HfTiMoPd [#99] was studied in DFT-PBEsol, where its lowest optical phonon at the zone centre (negative if imaginary) equals 103.1 cm⁻¹.
Within DFT-HSE06, ordered HfSe₀.₅S₀.₅ [#74] is found to have a lowest optical phonon at the zone centre (negative if imaginary) of -43.45 cm⁻¹.
SrAu₂Zn₂ [#139] was studied in DFT-PBEsol, where its lowest optical phonon at the zone centre (negative if imaginary) equals 59.76 cm⁻¹, its resistivity from phonons at 300 K (in the basal plane) equals 11.88 μΩ cm, its resistivity from phonons at 300 K (along c) equals 21.25 μΩ cm, its electron-phonon coupling constant λ equals 0.403 and its electrons' mean free path at 300 K equals 9.707 nm.
Pb₂CdTe₃ [#139] was studied in DFT-HSE06, where its lowest optical phonon at the zone centre (negative if imaginary) equals -49.83 cm⁻¹.
Within MACE-MPA-0 (machine-learned potential), SrFeCoP2 [I-4m2] is found to have a lowest optical phonon at the zone centre (negative if imaginary) of 116.8 cm⁻¹.
Cd₆PtAg [#38] was studied in PET-OMat-S (machine-learned potential), where its lowest optical phonon at the zone centre (negative if imaginary) equals 31.86 cm⁻¹.
Within PET-OMat-S (machine-learned potential), Fe4PdPt3 [I4/mmm] is found to have a lowest optical phonon at the zone centre (negative if imaginary) of 64.96 cm⁻¹.
cadmium hafnate (CdHfO₃) [#148] ((101̄0) biaxial strain, ε = +0.8%) was studied in DFT-PBEsol, where its lowest optical phonon at the zone centre (negative if imaginary) equals 100.0 cm⁻¹.